Computed values

[r2SCAN+rVV10] MgHg₂Te₃ [Cc]: vibrational free energy (50 K) = 17 meV/atom, vibrational free energy (200 K) = -26 meV/atom, vibrational free energy (298 K) = -72 meV/atom, vibrational free energy (600 K) = -255 meV/atom, vibrational free energy (1000 K) = -558 meV/atom
[r2SCAN] Sr₃Cu₂O₄ [C2/m]: magnetic moment = 0.00 μB/atom
[rev-vdW-DF2] BeAl₆O₁₀ [P2₁/c]: lattice constant a = 8.976 Å, lattice constant b = 13.906 Å, lattice constant c = 9.610 Å, cell angle β = 90.02 degrees
[r2SCAN+D3(BJ)] Ra3Sr3S2O4 [P-1]: electron effective mass = 0.54 m_e
[r2SCAN+rVV10 with HSE06 band edges] Na(110)/MgF₂(110) (remark: this method failed a lab check: a barrier's change between two metals on one substrate): electron barrier = 1.50 eV, hole barrier = 8.13 eV
[r2SCAN with HSE06's shift] amorphous In–Sn–Mg–Ga–O (27.7 at.% In, 7 at.% Sn, 2.3 at.% Mg, 2 at.% Ga and 60.9 at.% O) (remark: a learned potential made the glass): refractive index at 633 nm = 2.103
[r2SCAN+rVV10] Cs2SnAs2Te6 [P-3]: field gradient Vzz (Cs) = 0.77 ×10²¹ V/m², field gradient's asymmetry (Cs) = 0.00, quadrupole coupling size (Cs) = 0.064 MHz, highest NQR line (Cs) = 0.014 MHz, field gradient Vzz (Sn) = -2.11 ×10²¹ V/m², field gradient's asymmetry (Sn) = 0.00
[HSE06] Na₃Y(CO₃)₃ [Ama2], (010) surface, O-terminated, with O and NaCO beneath, from the bulk band edges: surface ionization energy = 7.32 eV
[r2SCAN] ScPdCuAl [F-43m]: unscreened plasma energy of free electrons = 5.24 eV, lowest plasmon = 14.48 eV, plasmonic quality −ε1/ε2 at 633 nm = 1.1, sunlight absorbed by an opaque piece = 39 %, daylight through a 10 nm film = 52 %, mean interband ε2 from 800 to 2500 nm = 33
[r2SCAN+rVV10 with HSE06 band edges] Si(110)/Tl₂PtCl₆(110), lattice match 2: valence offset (film less substrate) = 1.65 eV, conduction offset (film less substrate) = 0.206 eV
[rMS-RPBEl] Au₃Ge [Pmmn]: density of states within about 0.2 eV of the Fermi level = 0.278 states/eV per atom
[r2SCAN] Ba₃Pt₂Sn₃ [Cmcm], Sn-119 Moessbauer spectrometry: mean isomer shift against CaSnO3 or SnO2 = 1.96 mm/s
[HSE06+SOC] LiCdBO₃ [P1̄], holes: highest power factor over relaxation time (300 K) = 23 ×10¹⁰ W/(m K² s), highest power factor over relaxation time (600 K) = 27 ×10¹⁰ W/(m K² s), highest power factor over relaxation time (900 K) = 26 ×10¹⁰ W/(m K² s)
[PBEsol] TaRh₂ [Cmcm], -1.2% biaxial strain in the (010) plane: lowest optical phonon at the zone centre (negative if imaginary) = 94.98 cm⁻¹
[PET-OMat-S (machine-learned potential)] Ti4TaWAl6 [C2/m]: volume = 16.1 Å³/atom
[r2SCAN] luberoite (Pt₅Se₄): rms displacement along one axis at 298 K (Pt) = 0.067 Å, rms displacement along one axis at 298 K (Se) = 0.071 Å
[r2SCAN] RbSi [P4̄3n]: distance to the next valence band = 0.00 eV
[r2SCAN] Ba4CrPa3O12 [Im-3m]: formation energy = -3.32 eV/atom
[HSE06+D3(BJ)] NbReS₃Se [P3m1] (remark: without LO-TO splitting): highest zone-center phonon = 442 cm-1
[PBEsol] ZnAl2O4 spinel [Fd-3m], Pt substituting for Zn, 1 in 4 (remark: doubtful: two programs disagree under PBEsol): largest spin moment on one atom = 1.048 μB
[r2SCAN+U] LiCoPO4 [Pnma]: Neel temperature = 18 K, mean field temperature = 28 K, Curie Weiss temperature = -41 K, magnon bandwidth = 6.3 meV, fastest magnon speed = 2.2 km/s, slowest magnon speed = 0.83 km/s [experiment: Néel temperature 23 K (olivine), Curie-Weiss temperature -90 K]
[HSE06] Ag₂Sn [C2/m], As at the Sn position (As_Sn), 1 in 12: density of states within about 0.4 eV of the Fermi level = 0.277 states/eV per atom
[r2SCAN+SOC] BeSnAsP [I212121] (remark: The undoped crystal's own electrons and holes change the coefficient by 10 μV/K or more up to 10¹⁸ per cm³ at 900 K, and the second set's often at heavier doping and lower temperature too. Those values hang on the gap, and on giving electrons and holes the same relaxation time. r2SCAN usually makes a gap too narrow. HSE06 gives these bands a gap of 1.33 eV): undoped carriers of each sign (600 K) = 3.1e+15 per cm³, undoped carriers of each sign (900 K) = 1.6e+17 per cm³
[r2SCAN] GdNiSb2 [P4/nmm], (001) surface, ending in 2 Sb over Gd and, on the other side, ending in Gd over Sb: mean surface energy = 0.87 J/m², mean tensile surface stress averaged over directions = 0.8 N/m
[HSE06] beta-RuP₄, P vacancy (V_P), site 2i at 0.27 0.43 0.45 (remark: further charges may be stable): transition level above valence band (-2/-3) = 1.76 eV, transition level below conduction band (-2/-3) = 0.16 eV
[r2SCAN] FeAl₆ [Cmcm]: volume = 14.7 Å³/atom
[r2SCAN] Sr₂PtZn [P2₁/m]: elastic constant (C44) = 18.1 GPa, elastic constant (C55) = 18.2 GPa, elastic constant (C66) = 20.7 GPa, elastic constant (C15) = 6.5 GPa, elastic constant (C25) = 0.5 GPa, elastic constant (C35) = -4.0 GPa
[HSE06] HfRu₂P₂ [I4/mmm]: density of states within about 0.2 eV of the Fermi level = 0.256 states/eV per atom
[r2SCAN+SOC] SrSiTeO₆ [P312]: r2SCAN gap with the coupling = 4.27 eV
[r2SCAN] TiRuIrIn [F-43m]: absorption of a small sphere in water (400 to 700 nm) = 6.6 μm²/μm³, absorption of a small sphere in water (700 to 1350 nm) = 1.9 μm²/μm³
[r2SCAN+U] NiCr₂O₇ [P2₁/c]: magnetic moment = 0.20 μB/atom
[r2SCAN] La3CuAl4 [Pmmn]: volume = 24.9 Å³/atom